DFT results

When the neutral palladium vacancy (V_Pd) in orthorhombic ZrPdGe [Pnma] (Pd-rich) is calculated with r2SCAN, the unrelaxed E_form is 2.30 eV and the ΔM_tot is 0.0 Bohr magnetons.
When the neutral barium vacancy (V_Ba) in orthorhombic ordered Ba0.5Ca0.5Ga2O4 [Imm2] (Ba-rich) is calculated with r2SCAN, the unrelaxed E_form is 11.68 eV and the ΔM_tot is 2 Bohr magnetons.
We ran r2SCAN on the neutral cobalt vacancy (V_Co) in hexagonal Hf6CoGa2 [P-62m] (Co-rich) and found that its unrelaxed E_form is 1.79 eV.
We ran r2SCAN on the neutral nickel vacancy (V_Ni) in orthorhombic YNiGe3 [Cmmm] (Ni-rich) and found that its unrelaxed E_form is 1.46 eV and its ΔM_tot is 0.0 Bohr magnetons.